With HSE06, we obtain for CsK₂Bi (No. 225) a calculated band gap of 1.1 eV.

With r²SCAN, we obtain for MnUSe₃ (No. 63) a shear modulus of 33.3 GPa, a Young's modulus of 86.5 GPa, a Poisson ratio of 0.30, a density of 7.60 g/cm³, a hydrostatic bulk modulus of 69.9 GPa and a universal anisotropy index of 0.22. Experimentally, it has a density of 7.63 g/cm³ (orthorhombic, X-ray density).